BaCaZnTe₃ in Pnma by r2SCAN with the gap of HSE06, with independent particles -> film's extinction coefficient k at 532 nm 0.00, film's refractive index n at 532 nm 2.84